DFT results

With r²SCAN+U, we obtain for Ba2VO4 [P21/c] a cell volume V (Z = 4) of 485.2 Å³ and a volume per atom of 17.33 Å³.